Simulation summary

Mg-In-Sn compound MgIn4Sn (P-6m2, hexagonal) by DFT (r2SCAN) -> N(E_F) 0.44 per eV per atom
La-Pd-Al compound La2Pd6Al (R-3m, rhombohedral) by DFT (r2SCAN) -> N(E_F) 0.36 per eV per atom
Hf-Cr-Rh compound Hf2CrRh (P4/mmm, tetragonal) by DFT (r2SCAN) -> N(E_F) 0.49 per eV per atom
Hf3VC2As2 (P3m1, trigonal) by DFT (r2SCAN) -> N(E_F) 0.39 per eV per atom
Cu2SiSe3 (Imm2, orthorhombic) by DFT (r2SCAN) -> N(E_F) 0.054 per eV per atom
Sn3Sb4 (tin antimonide) (R-3m, rhombohedral) by r2SCAN+rVV10 -> N(E_F) 0.33 per eV per atom
Pd-Cu-Sn compound Pd12Cu3Sn (P4/mmm, tetragonal) by DFT (r2SCAN) -> N(E_F) 1.05 per eV per atom
Pd-Ga compound Pd5Ga6 (Immm, orthorhombic) by DFT (r2SCAN) -> N(E_F) 0.35 per eV per atom
CoCrS2 (cobalt chromium sulfide) (P-4m2, tetragonal) by r2SCAN+rVV10 -> N(E_F) 0.24 per eV per atom
Y2BiSb (R-3m) by r2SCAN+rVV10 -> N(E_F) 0.12 per eV per atom
NiRh3As2 (Ibam) by DFT (r2SCAN) -> N(E_F) 0.44 per eV per atom
Pt-Rh-Ga compound Pt2RhGa (P4/mmm, tetragonal) by DFT (r2SCAN) -> N(E_F) 0.66 per eV per atom
Ca-Cu-Al compound Ca2Cu4Al5 (Fmmm, orthorhombic) by DFT (r2SCAN) -> N(E_F) 0.28 per eV per atom
Sc2CuB6 (scandium copper boride) (Pbam, orthorhombic) by DFT (r2SCAN) -> N(E_F) 0.29 per eV per atom
AgZn2GaSe4 (silver zinc gallium selenide) (Pm, monoclinic) by DFT (r2SCAN) -> N(E_F) 0.004 per eV per atom
EuAuCd (Pnma) by DFT (r2SCAN) -> N(E_F) 0.70 per eV per atom
K3CaIrO6 (potassium calcium iridium oxide) (R-3c, rhombohedral) by DFT (r2SCAN) -> N(E_F) 0.64 per eV per atom
TiV5Pt2 (P-4m2) by DFT (r2SCAN) -> N(E_F) 0.87 per eV per atom
Sr-Pt-Cu compound Sr4PtCu3 (Pmm2, orthorhombic) by DFT (r2SCAN) -> N(E_F) 0.44 per eV per atom
Sr-Cu-Zn compound SrCu5Zn7 (Imm2, orthorhombic) by DFT (r2SCAN) -> N(E_F) 0.37 per eV per atom
Zr2VN2 (C2/m) by DFT (r2SCAN) -> N(E_F) 0.38 per eV per atom
Pt2Mo-type VNi2 (Immm, orthorhombic) by DFT (r2SCAN) -> N(E_F) 0.82 per eV per atom
Hf-Zr-Bi compound HfZrBi (Pnma, orthorhombic) by DFT (r2SCAN) -> N(E_F) 0.57 per eV per atom
Ba6NiAg (P-31c) by DFT (r2SCAN) -> N(E_F) 0.70 per eV per atom